Simulation summary

zirconium nitride bromide (ZrNBr) in R-3m, no. 166, bromine monovacancy (V_Br), Δμ at the growth limit of lowest defect ΔHf
functional: r²SCAN+rVV10 with HSE06 band edges
ΔHf (EF = E_VBM + Eg/2): 0.44 eV

Sr3NiAg in C2/m, no. 12
functional: r²SCAN
net magnetization: 0.1 μB/atom

UPtGa in P-62m
functional: r²SCAN
Vzz(Ga): -3.83 ×10²¹ V/m²
ηQ(Ga): 0.75
modulus of the gallium nuclear quadrupole coupling e²Qq/h: 15.8 MHz
frequency of the uppermost Ga NQR line: 8.61 MHz

RbPuGeSe4 in P-1, no. 2
functional: r²SCAN+rVV10
net magnetization: 0.7 μB/atom

C6H10Cl2N2 in C2/c, no. 15
functional: HSE06
computed minimum direct energy gap: 5.36 eV
computed SOC-corrected band gap: 5.33 eV

MgPuI6 in P-31m, no. 162
functional: r²SCAN+rVV10 shifted to the HSE06 gap
computed optical absorption onset relative to Eg: 0.39 eV
threshold energy for direct absorption of 10 per micrometer: 1.86 eV
α_dir(589 nm): 12 per μm
ideal solar cell efficiency for a 0.5 μm thick absorber with direct absorption only: 22.3 %

ZrCo4Al8 in I4/mmm, no. 139
functional: r²SCAN
nearest-neighbour Co–Al distance: 2.45 angstrom
nearest-neighbour Zr–Al distance: 2.82 angstrom

Ag2SiF6 in C2/m
functional: r²SCAN
electron–LO-phonon coupling constant αe: 4.06
Eb (electron polaron): 155 meV
polaronic electron mass: 1.4 m_0
valence-band Fröhlich constant: 14.5
mean energy of the longitudinal polar phonons: 36 meV

HfThBr8 in I-4m2, no. 119, with the lattice vectors of HfThCl8
functional: HSE06
computed lowest direct band-gap energy E_dir: 3.668 eV

Mg14CrSb in P-6m2, no. 187
functional: r²SCAN
Cr 3d projected DOS at the Fermi level (states/eV per Cr atom): 0.42
Sb 5s projected DOS at the Fermi level (states/eV per Sb atom): 0.018
Sb 5p projected DOS at the Fermi level (states/eV per Sb atom): 0.37

MnInO3 in P63/mmc
functional: HSE06
computed minimum direct energy gap: 2.25 eV

LiNi2Al in Fm-3m, no. 225, (210)-oriented surface
functional: r²SCAN
surface energy per unit area: 1.9 J/m^2